Within r²SCAN, Sr2TbCu2GaO7 (Ima2) (at 600 K) is found to have a frequency below which heat is carried (50%) of 66 cm-1 and a frequency below which heat is carried (90%) of 461 cm-1.
Within GGA-PBEsol, a (11-20) slab of CoMoRu4 (P-6m2, hexagonal) (slab thickness = 5.4 Å) is found to have a magnetic moment of 0.31 μB/atom.
A V_Y center in scheelite-type O4TaY was studied in r²SCAN with HSE06 band edges (remark: further charges may be stable), where its zero phonon line (electron capture at charge -2) equals 4.79 eV, its relaxation energy (electron capture at charge -2) equals 1.63 eV, its mean phonon energy (electron capture at charge -2) equals 43 meV, its lower bound on the Huang Rhys factor (electron capture at charge -2) equals 38.1, its classical barrier to nonradiative capture (electron capture at charge -2) equals 1.53 eV and its emission peak if radiative (electron capture at charge -2) equals 3.16 eV.
Ta2GaC(0001) deposited on CaIn2P2(0001) was studied in r²SCAN+rVV10, where its shortest distance across equals 2.84 Å and its interface dipole equals 0.560 eV.
KTlAgBr5 (C2/c) was studied in r²SCAN+rVV10, where its mean Bader charge (K) equals 0.87 e, its mean Bader charge (Tl) equals 1.05 e, its mean Bader charge (Ag) equals 0.52 e and its mean Bader charge (Br) equals -0.49 e.
Within r²SCAN+rVV10, C7H4N2O2Se (P21, monoclinic) is found to have an electrons per atom (filled shells, C 2p) of 2.7, a band centre from the valence band top (filled shells, C 2p) of -4.60 eV, an electrons per atom (filled shells, H 1s) of 0.7, a band centre from the valence band top (filled shells, H 1s) of -5.79 eV, an electrons per atom (filled shells, O 2p) of 4.4 and a band centre from the valence band top (filled shells, O 2p) of -3.57 eV.
Within PET-OMat-S (machine-learned potential), CdPbSn2Te4 (P2/m, monoclinic) (-2.4% strain applied along the [001] axis) is found to have an energy relative to the unstrained cell of 2.185 meV/atom and a uniaxial stress, positive in tension of -0.883 GPa.
Within LAK, STaTe (F-43m, cubic) (keeping the HfSTe lattice) is found to have a computed band gap of 0.00 eV.
Within HSE06 with spin–orbit coupling, holes in orthorhombic LaO4Ta is found to have a highest power factor over relaxation time (300 K) of 18 ×10¹⁰ W/(m K² s), a highest power factor over relaxation time (600 K) of 29 ×10¹⁰ W/(m K² s) and a highest power factor over relaxation time (900 K) of 34 ×10¹⁰ W/(m K² s).
Within HSE06, CuSnTm (P63/mmc, hexagonal) (remark: 4f levels left out) is found to have a computed band gap of 0.00 eV.
AlNbO4 (Pnc2) was studied in SevenNet-0 (machine-learned potential), where its volume equals 10.5 Å³/atom.
TiCrNi6 (P-6m2) was studied in r²SCAN, where its electrons per atom (filled shells, Ti 3d) equals 3.0, its band centre from the Fermi level (filled shells, Ti 3d) equals -2.78 eV, its electrons per atom (filled shells, Cr 3d) equals 5.1, its band centre from the Fermi level (filled shells, Cr 3d) equals -2.44 eV, its electrons per atom (filled shells, Ni 3d) equals 8.8 and its band centre from the Fermi level (filled shells, Ni 3d) equals -2.15 eV.
Within r²SCAN, HInO2 (Pmn21, orthorhombic) is found to have an elastic constant (C11) of 255 GPa, an elastic constant (C12) of 80.7 GPa, an elastic constant (C13) of 89.7 GPa, an elastic constant (C22) of 192 GPa, an elastic constant (C23) of 94.4 GPa and an elastic constant (C33) of 224 GPa.
ordered Hf0.5Ti0.5Se2 (C2/m, monoclinic) was studied in r²SCAN (remark: doubtful: the gap is so narrow that the bands may be crossed or inverted), where its computed band gap equals 0.06 eV.
Within r²SCAN, La12Fe3In2 (I4/mmm) is found to have a states at the Fermi level of 0.89 per eV per atom.
Al3PdTa2 (P63/mmc, hexagonal) was studied in r²SCAN, with independent particles, where its film's extinction coefficient k at 193 nm equals 2.37, its film's refractive index n at 193 nm equals 2.20 and its thickness for an optical density of 3 at 193 nm equals 44 nm.